Simulation summary

Ca<sub>3</sub>SiO (#74), V<sub>Ca</sub>, 8g site at (0.25, 0.52, 0.25) by DFT-HSE06 -> trap level E<sub>t</sub> − E<sub>v</sub> (-1/0) 0.00 eV, trap depth E<sub>c</sub> − E<sub>t</sub> (-1/0) 0.59 eV, trap level E<sub>t</sub> − E<sub>v</sub> (-2/-1) 0.01 eV, trap depth E<sub>c</sub> − E<sub>t</sub> (-2/-1) 0.58 eV
ordered PbZr<sub>0.2</sub>Ti<sub>0.8</sub>O<sub>3</sub> (#35), Pb<sub>Zr</sub> by DFT-HSE06 -> trap level E<sub>t</sub> − E<sub>v</sub> (-2/0) 1.92 eV, trap depth E<sub>c</sub> − E<sub>t</sub> (-2/0) 1.29 eV
Zn<sub>3</sub>TeSe<sub>2</sub> (#9), F<sub>Te</sub> by DFT-HSE06 -> trap level E<sub>t</sub> − E<sub>v</sub> (-1/+1) 1.75 eV, trap depth E<sub>c</sub> − E<sub>t</sub> (-1/+1) 0.52 eV
ordered Ga<sub>0.8</sub>Al<sub>0.2</sub>Sb (#160), Ga<sub>i</sub> by r²SCAN+rVV10 with HSE06 band edges (remark: further charges may be stable) -> trap level E<sub>t</sub> − E<sub>v</sub> (0/+1) 0.96 eV, trap depth E<sub>c</sub> − E<sub>t</sub> (0/+1) 0.00 eV
ZrSiO<sub>4</sub> (#141), Y<sub>Zr</sub>–N<sub>O</sub> complex by DFT-HSE06 (remark: the host may rearrange around N_O–Y_Zr(+1)) -> trap level E<sub>t</sub> − E<sub>v</sub> (0/+1) 1.55 eV, trap depth E<sub>c</sub> − E<sub>t</sub> (0/+1) 4.90 eV
pyrope (Mg<sub>3</sub>Al<sub>2</sub>Si<sub>3</sub>O<sub>12</sub>), V<sub>Si</sub> by r²SCAN with HSE06 band edges (remark: further charges may be stable) -> trap level E<sub>t</sub> − E<sub>v</sub> (+1/+2) 1.87 eV, trap depth E<sub>c</sub> − E<sub>t</sub> (+1/+2) 5.18 eV, trap level E<sub>t</sub> − E<sub>v</sub> (0/+1) 2.48 eV, trap depth E<sub>c</sub> − E<sub>t</sub> (0/+1) 4.57 eV, trap level E<sub>t</sub> − E<sub>v</sub> (-2/0) 3.11 eV, trap depth E<sub>c</sub> − E<sub>t</sub> (-2/0) 3.95 eV
NaCl-type CdS, Ni<sub>Cd</sub> by r²SCAN with HSE06 band edges -> trap level E<sub>t</sub> − E<sub>v</sub> (+1/+2) 0.26 eV, trap depth E<sub>c</sub> − E<sub>t</sub> (+1/+2) 0.98 eV, trap level E<sub>t</sub> − E<sub>v</sub> (0/+1) 0.65 eV, trap depth E<sub>c</sub> − E<sub>t</sub> (0/+1) 0.59 eV
ZnGaAsS (R3m), S vacancy by DFT-HSE06 (remark: further charges may be stable) -> trap level E<sub>t</sub> − E<sub>v</sub> (0/+2) 0.51 eV, trap depth E<sub>c</sub> − E<sub>t</sub> (0/+2) 1.41 eV, trap level E<sub>t</sub> − E<sub>v</sub> (-2/0) 1.67 eV, trap depth E<sub>c</sub> − E<sub>t</sub> (-2/0) 0.25 eV
BaCuSF (#129), V<sub>F</sub> by DFT-HSE06 -> trap level E<sub>t</sub> − E<sub>v</sub> (0/+1) 2.00 eV, trap depth E<sub>c</sub> − E<sub>t</sub> (0/+1) 0.77 eV
Te2O3F2 (P-1), interstitial O by DD-RSH-CAM -> trap level E<sub>t</sub> − E<sub>v</sub> (0/+2) 2.36 eV, trap depth E<sub>c</sub> − E<sub>t</sub> (0/+2) 3.47 eV
BN (#216), C<sub>B</sub>–C<sub>B</sub> complex by DFT-HSE06 -> trap level E<sub>t</sub> − E<sub>v</sub> (+1/+2) 3.93 eV, trap depth E<sub>c</sub> − E<sub>t</sub> (+1/+2) 1.86 eV, trap level E<sub>t</sub> − E<sub>v</sub> (0/+1) 4.02 eV, trap depth E<sub>c</sub> − E<sub>t</sub> (0/+1) 1.77 eV
Na$_{2}$LuMoO$_{4}$(PO$_{4}$) (Ibca, No. 73), holmium dopant on a sodium site by r²SCAN with HSE06 band edges (remark: further charges may be stable; 4f levels left out) -> trap level E<sub>t</sub> − E<sub>v</sub> (+1/+2) 4.28 eV, trap depth E<sub>c</sub> − E<sub>t</sub> (+1/+2) 1.44 eV, trap level E<sub>t</sub> − E<sub>v</sub> (0/+1) 4.84 eV, trap depth E<sub>c</sub> − E<sub>t</sub> (0/+1) 0.87 eV
Bi<sub>3</sub>B<sub>5</sub>O<sub>12</sub> (#62), H<sub>i</sub> by DFT-HSE06 -> trap level E<sub>t</sub> − E<sub>v</sub> (-1/+1) 3.24 eV, trap depth E<sub>c</sub> − E<sub>t</sub> (-1/+1) 1.46 eV
SrSnTeO<sub>6</sub> (#149), Al<sub>Sn</sub> by r²SCAN with HSE06 band edges (remark: further charges may be stable) -> trap level E<sub>t</sub> − E<sub>v</sub> (-1/0) 1.86 eV, trap depth E<sub>c</sub> − E<sub>t</sub> (-1/0) 2.73 eV
DyPSSe<sub>3</sub> (P-1), N at the S position by r²SCAN+rVV10 with HSE06 band edges (remark: 4f levels left out) -> trap level E<sub>t</sub> − E<sub>v</sub> (-1/0) 0.88 eV, trap depth E<sub>c</sub> − E<sub>t</sub> (-1/0) 1.25 eV
HfGeO<sub>4</sub> (#88), Ge<sub>i</sub> by r²SCAN with HSE06 band edges (remark: further charges may be stable) -> trap level E<sub>t</sub> − E<sub>v</sub> (+2/+4) 3.50 eV, trap depth E<sub>c</sub> − E<sub>t</sub> (+2/+4) 2.71 eV, trap level E<sub>t</sub> − E<sub>v</sub> (0/+2) 3.98 eV, trap depth E<sub>c</sub> − E<sub>t</sub> (0/+2) 2.23 eV, trap level E<sub>t</sub> − E<sub>v</sub> (-2/0) 4.47 eV, trap depth E<sub>c</sub> − E<sub>t</sub> (-2/0) 1.74 eV
wurtzite AlN (P63mc), O on N's site next to Zr on Al's site by DFT-HSE06 -> trap level E<sub>t</sub> − E<sub>v</sub> (+1/+2) 3.61 eV, trap depth E<sub>c</sub> − E<sub>t</sub> (+1/+2) 1.99 eV, trap level E<sub>t</sub> − E<sub>v</sub> (0/+1) 4.44 eV, trap depth E<sub>c</sub> − E<sub>t</sub> (0/+1) 1.16 eV, trap level E<sub>t</sub> − E<sub>v</sub> (-1/0) 4.71 eV, trap depth E<sub>c</sub> − E<sub>t</sub> (-1/0) 0.89 eV
HfO<sub>2</sub> (#29), S<sub>O</sub>, site 4a: 0.13 0.43 0.36 by r²SCAN with HSE06 band edges (remark: further charges may be stable) -> trap level E<sub>t</sub> − E<sub>v</sub> (+2/+4) 1.09 eV, trap depth E<sub>c</sub> − E<sub>t</sub> (+2/+4) 4.99 eV, trap level E<sub>t</sub> − E<sub>v</sub> (0/+2) 1.83 eV, trap depth E<sub>c</sub> − E<sub>t</sub> (0/+2) 4.25 eV
SrPTe3 (P21/c), Sr vacancy by DFT-HSE06 (remark: further charges may be stable) -> trap level E<sub>t</sub> − E<sub>v</sub> (-2/0) 0.65 eV, trap depth E<sub>c</sub> − E<sub>t</sub> (-2/0) 1.20 eV
SrBe<sub>3</sub>O<sub>4</sub> (#190), O<sub>i</sub> by DFT-HSE06 (remark: further charges may be stable) -> trap level E<sub>t</sub> − E<sub>v</sub> (0/+1) 0.16 eV, trap depth E<sub>c</sub> − E<sub>t</sub> (0/+1) 5.57 eV, trap level E<sub>t</sub> − E<sub>v</sub> (-2/0) 2.12 eV, trap depth E<sub>c</sub> − E<sub>t</sub> (-2/0) 3.61 eV
Ag2Ta4O11 (R-3c), interstitial Ag by DD-RSH-CAM (remark: further charges may be stable) -> trap level E<sub>t</sub> − E<sub>v</sub> (+1/+2) 0.98 eV, trap depth E<sub>c</sub> − E<sub>t</sub> (+1/+2) 4.11 eV, trap level E<sub>t</sub> − E<sub>v</sub> (-1/+1) 4.68 eV, trap depth E<sub>c</sub> − E<sub>t</sub> (-1/+1) 0.42 eV
LaYTe<sub>3</sub> (#63), Zr<sub>Y</sub> by DFT-HSE06 -> trap level E<sub>t</sub> − E<sub>v</sub> (0/+1) 0.55 eV, trap depth E<sub>c</sub> − E<sub>t</sub> (0/+1) 0.02 eV
alpha-La<sub>2</sub>S<sub>3</sub>, Sm<sub>La</sub>, direct coordinates 0.26 0.25 0.96, Wyckoff symbol 4c by DFT-HSE06 (remark: further charges may be stable; 4f levels left out) -> trap level E<sub>t</sub> − E<sub>v</sub> (0/+2) 0.08 eV, trap depth E<sub>c</sub> − E<sub>t</sub> (0/+2) 1.65 eV
4H-SiC, V<sub>Si</sub> by DFT-r2SCAN (remark: v_Si(-4) may not be converged; v_Si can rearrange into a lower defect) -> trap level E<sub>t</sub> − E<sub>v</sub> (-4/-3) 2.77 eV
orthorhombic BaZn<sub>2</sub>As<sub>2</sub>, H<sub>i</sub> by DD-RSH-CAM -> trap level E<sub>t</sub> − E<sub>v</sub> (-1/+1) 0.40 eV, trap depth E<sub>c</sub> − E<sub>t</sub> (-1/+1) 0.35 eV
Y<sub>2</sub>Te<sub>3</sub> (#166), Zr<sub>Y</sub> by r²SCAN+rVV10 with HSE06 band edges (remark: further charges may be stable) -> trap level E<sub>t</sub> − E<sub>v</sub> (0/+1) 1.19 eV, trap depth E<sub>c</sub> − E<sub>t</sub> (0/+1) 0.32 eV
Ca4GeP4 (P42/nmc), Cr on Ge's site by r²SCAN with HSE06 band edges (remark: further charges may be stable) -> trap level E<sub>t</sub> − E<sub>v</sub> (0/+1) 0.38 eV, trap depth E<sub>c</sub> − E<sub>t</sub> (0/+1) 0.43 eV
Nb<sub>9</sub>O<sub>21</sub>(PO<sub>4</sub>) (#82), W<sub>Nb</sub>, site 2a: 0 0 0 by DFT-HSE06 (remark: By its imaginary polar vibration the perfect crystal would distort at 0 K, and these numbers are for the undistorted form) -> trap level E<sub>t</sub> − E<sub>v</sub> (0/+1) 2.98 eV, trap depth E<sub>c</sub> − E<sub>t</sub> (0/+1) 0.71 eV, trap level E<sub>t</sub> − E<sub>v</sub> (-1/0) 3.51 eV, trap depth E<sub>c</sub> − E<sub>t</sub> (-1/0) 0.18 eV
Cd3SiO5 (P4/nmm), As on Si's site by DFT-HSE06 -> trap level E<sub>t</sub> − E<sub>v</sub> (0/+1) 2.50 eV, trap depth E<sub>c</sub> − E<sub>t</sub> (0/+1) 0.02 eV
Ga4SnS7 (Pc), Sn vacancy by r²SCAN with HSE06 band edges (remark: further charges may be stable) -> trap level E<sub>t</sub> − E<sub>v</sub> (-2/-1) 1.25 eV, trap depth E<sub>c</sub> − E<sub>t</sub> (-2/-1) 1.99 eV
NaPO<sub>3</sub>NH<sub>3</sub> (#173), O<sub>N</sub> by r²SCAN with HSE06 band edges -> trap level E<sub>t</sub> − E<sub>v</sub> (-1/+1) 3.80 eV, trap depth E<sub>c</sub> − E<sub>t</sub> (-1/+1) 3.27 eV
Ca<sub>6</sub>HfO<sub>8</sub> (#225), Hf<sub>Ca</sub> by DD-RSH-CAM -> trap level E<sub>t</sub> − E<sub>v</sub> (+1/+2) 6.45 eV, trap depth E<sub>c</sub> − E<sub>t</sub> (+1/+2) 1.32 eV